## La₄InCl₅ [C2/m, #12]
r2SCAN+rVV10 results
energy above hull: 102 meV/atom
cohesive energy: 4.59 eV/atom
states at Fermi level: 0.10 per eV per atom
unenhanced Sommerfeld coefficient: 2.3 mJ/(mol K²)
density: 4.61 g/cm³

## LiY₃Te₄ [I4/mmm, #139]
r2SCAN+rVV10, harmonic results
ratio of the lowest phonon gap's upper edge to its lower (1 if there is no gap) by r2SCAN: 1.08
zero-point energy by r2SCAN: 22.0 meV per atom
vibrational entropy at 298 K by r2SCAN: 333.6 J/(mol K)

## B1 scandium monosulphide (ScS), at: L
r2SCAN, harmonic results
ratio of the lowest phonon gap's upper edge to its lower (1 if there is no gap) by r2SCAN: 1.53
zero-point energy by r2SCAN: 41.4 meV per atom
vibrational entropy at 298 K by r2SCAN: 53.4 J/(mol K)
lowest phonon at L (negative if imaginary) by r2SCAN: 64 cm⁻¹

## Cr₂Mn₅N₂ [C2/m, #12]
r2SCAN meta-GGA results
energy above hull: 76 meV/atom
cohesive energy: 3.94 eV/atom
states at Fermi level: 0.54 per eV per atom
unenhanced Sommerfeld coefficient: 11.52 mJ/(mol K²)
density: 6.10 g/cm³

## ZrW₄O₁₂ [I4/mmm, #139]
r2SCAN meta-GGA results
energy above hull: 118 meV/atom
cohesive energy: 6.61 eV/atom
states at Fermi level: 0.25 per eV per atom
unenhanced Sommerfeld coefficient: 10.2 mJ/(mol K²)
density: 8.01 g/cm³
formation energy with spin-orbit coupling: -2.384 eV/atom

## CaNb2Ir2 [I4/mmm]
PBEsol+DMFT results
electronic heat capacity coefficient γ: 7.515 mJ/(mol K²)

## ordered MnSe₁.₅S₀.₅ [Pm, #6]
r2SCAN+rVV10 results
energy above hull: 4 meV/atom
cohesive energy: 3.73 eV/atom
states at Fermi level: 0.23 per eV per atom
unenhanced Sommerfeld coefficient: 1.65 mJ/(mol K²)
density: 5.19 g/cm³

## CoSn [P2₁/m, #11]
PBEsol+DMFT results
electronic heat capacity coefficient γ: 7.898 mJ/(mol K²)

## Mg3ZnO4 [Pmmm]
r2SCAN meta-GGA results
vibrational entropy (50 K): 2.4 J/(mol K)
vibrational entropy (100 K): 18.4 J/(mol K)
vibrational entropy (200 K): 72.0 J/(mol K)
vibrational entropy (298 K): 126.4 J/(mol K)
vibrational entropy (600 K): 246.4 J/(mol K)
vibrational entropy (1000 K): 344.0 J/(mol K)

## a-C₅₆H₄₄ (1.587 g/cc)
r2SCAN+rVV10 results
remark: a learned potential made the glass
vibrational entropy at 300 K: 0.747 k_B per atom
zero-point energy: 227 meV/atom

## BaSm₂NiO₅ [Immm, #71]
r2SCAN+U results
vibrational entropy (50 K): 21.6 J/(mol K)
vibrational entropy (100 K): 69.3 J/(mol K)
vibrational entropy (200 K): 160.2 J/(mol K)
vibrational entropy (298 K): 230.4 J/(mol K)
vibrational entropy (600 K): 373.5 J/(mol K)
vibrational entropy (1000 K): 485.1 J/(mol K)

## Zr₂RhZn₃ [R3̄m, #166]
r2SCAN meta-GGA results
energy above hull: 94 meV/atom
cohesive energy: 4.00 eV/atom
states at Fermi level: 0.82 per eV per atom
unenhanced Sommerfeld coefficient: 11.58 mJ/(mol K²)
density: 8.14 g/cm³